Simulation summary

Zr5Sb3S in P63/mcm, at 300 K by r²SCAN → median mean free path Λ of thermal energy carriers 15 nm, median vg (heat carriers) 2.2 km/s, median lifetime of the phonons responsible for heat conduction 7.3 ps
Nd2CoMnO6 in P21/c, at 300 K by r2SCAN+U → median mean free path Λ of thermal energy carriers 66 nm, median vg (heat carriers) 3.1 km/s, median lifetime of the phonons responsible for heat conduction 16 ps
MoCa2O5 in C2, for T = 300 K by r²SCAN → median mean free path Λ of thermal energy carriers 27 nm, median vg (heat carriers) 3.0 km/s, median lifetime of the phonons responsible for heat conduction 7.9 ps
CaMnO3 in Pnma, at 300 K by r2SCAN+U → median mean free path Λ of thermal energy carriers 41 nm, median vg (heat carriers) 4.3 km/s, median lifetime of the phonons responsible for heat conduction 7.8 ps
RuInO4 in P21/c, for T = 600 K by r²SCAN → median mean free path Λ of thermal energy carriers 24 nm, median vg (heat carriers) 3.3 km/s, median lifetime of the phonons responsible for heat conduction 6.4 ps
PtY6O12 in R-3, for T = 300 K by r²SCAN → median mean free path Λ of thermal energy carriers 34 nm, median vg (heat carriers) 3.2 km/s, median lifetime of the phonons responsible for heat conduction 9.6 ps
Sr2ZnAs2 in Cmc21, at 300 K by r2SCAN+rVV10 → median mean free path Λ of thermal energy carriers 19 nm, median vg (heat carriers) 2.2 km/s, median lifetime of the phonons responsible for heat conduction 7.6 ps
Cu3VTe3Se in R3m, at 300 K by r²SCAN → median mean free path Λ of thermal energy carriers 93 nm, median vg (heat carriers) 1.7 km/s, median lifetime of the phonons responsible for heat conduction 48 ps
Cu2SiS3 in Cmc21, for T = 600 K by r²SCAN → median mean free path Λ of thermal energy carriers 88 nm, median vg (heat carriers) 2.8 km/s, median lifetime of the phonons responsible for heat conduction 30 ps
SrIn2S4 (strontium indium sulfide) in Cccm, for T = 600 K by r2SCAN+rVV10 → median mean free path Λ of thermal energy carriers 18 nm, median vg (heat carriers) 2.0 km/s, median lifetime of the phonons responsible for heat conduction 8.3 ps
AgFeC2O6 in R-3, for T = 300 K by r2SCAN+U → median mean free path Λ of thermal energy carriers 15 nm, median vg (heat carriers) 2.5 km/s, median lifetime of the phonons responsible for heat conduction 6.3 ps
Sr2CoSe3O9 in P-1, for T = 300 K by r2SCAN+U → median mean free path Λ of thermal energy carriers 19 nm, median vg (heat carriers) 2.2 km/s, median lifetime of the phonons responsible for heat conduction 7.5 ps
CuRhSnS4 in Imma, at 300 K by r²SCAN → median mean free path Λ of thermal energy carriers 100 nm, median vg (heat carriers) 2.7 km/s, median lifetime of the phonons responsible for heat conduction 35 ps
VP2S6 in P1, for T = 300 K by r2SCAN+rVV10 → median mean free path Λ of thermal energy carriers 55 nm, median vg (heat carriers) 3.0 km/s, median lifetime of the phonons responsible for heat conduction 16 ps
Ga3SiCN3 in Pm, for T = 600 K by r²SCAN → median mean free path Λ of thermal energy carriers 260 nm, median vg (heat carriers) 4.5 km/s, median lifetime of the phonons responsible for heat conduction 49 ps
ZnS (zinc sulfide) in P3m1, for T = 300 K by r²SCAN → median mean free path Λ of thermal energy carriers 320 nm, median vg (heat carriers) 2.8 km/s, median lifetime of the phonons responsible for heat conduction 120 ps
O1-CoO2 in P-3m1, at 300 K by r2SCAN+U+rVV10 → median mean free path Λ of thermal energy carriers 100 nm, median vg (heat carriers) 5.1 km/s, median lifetime of the phonons responsible for heat conduction 18 ps
NdCrS3 in Pnma, at 300 K by r²SCAN → median mean free path Λ of thermal energy carriers 37 nm, median vg (heat carriers) 2.8 km/s, median lifetime of the phonons responsible for heat conduction 11 ps
Ca2ZnSnO5 in Cmc21, at 300 K by r²SCAN → median mean free path Λ of thermal energy carriers 11 nm, median vg (heat carriers) 2.7 km/s, median lifetime of the phonons responsible for heat conduction 3.7 ps
VFeSe2 in P-4m2, for T = 600 K by r2SCAN+rVV10 → median mean free path Λ of thermal energy carriers 22 nm, median vg (heat carriers) 2.1 km/s, median lifetime of the phonons responsible for heat conduction 8.9 ps
Mo2Se3S in P3m1, for T = 300 K by r2SCAN+rVV10 → median mean free path Λ of thermal energy carriers 130 nm, median vg (heat carriers) 3.0 km/s, median lifetime of the phonons responsible for heat conduction 32 ps
CdMgTe2 in I-42d, for T = 300 K by r2SCAN+rVV10 → median mean free path Λ of thermal energy carriers 190 nm, median vg (heat carriers) 1.7 km/s, median lifetime of the phonons responsible for heat conduction 99 ps
Y2VO8As in I-4m2, for T = 600 K by r²SCAN → median mean free path Λ of thermal energy carriers 14 nm, median vg (heat carriers) 3.5 km/s, median lifetime of the phonons responsible for heat conduction 3.9 ps
Ca3Se2S in Immm, for T = 300 K by r2SCAN+rVV10 → median mean free path Λ of thermal energy carriers 43 nm, median vg (heat carriers) 2.7 km/s, median lifetime of the phonons responsible for heat conduction 16 ps